DFT results

Rb2NpCl8 in C2/m
functional: r2SCAN+U
magnetic moment: 0.27 μB/atom

A15 triniobium germanide
functional: r2SCAN meta-GGA
remark: the magnetic order is undecided
magnetic moment: 0.13 μB/atom